Computed values

formula  symmetry  method  result
sodium indium telluride Na$_{5}$In$_{2}$Te$_{6}$  Cmc2$_{1}$  r²SCAN+rVV10  unit cell volume 3214 Å³; number of formula units Z 8; volume per atom 30.90 Å³
Zr$_{4}$SnPN$_{2}$  P-6m2  PBEsol  unit cell volume 126.9 Å³; number of atoms in the cell 8; volume per atom 15.87 Å³
scandium gallium aluminum nitride Sc$_{2}$GaAl$_{3}$N$_{6}$  C2/m  MACE-MPA-0 (machine-learned potential)  cell volume (24 atoms) 236.5 Å³; volume per atom 9.855 Å³
double perovskite Ba₂MnWO₆  -  r²SCAN  unit cell volume 552.8 Å³; number of formula units Z 4